{"formula": "Nb2CS2", "case": "N at the C position in a sheet, dopant: N, 25%", "xc": "DFT (PBEsol)", "height between the outermost atoms [Å]": 5.630, "mean distance from the doped site to its 6 nearest neighbours [Å]": 2.259, "change in area per atom [%]": 0.528}